Simulation summary

| formula | space group | method | remark | m_e* [m_0] |
|---|---|---|---|---|
| ScPb2NbO6 | Amm2 | DFT-r2SCAN | doubtful | 1.04 |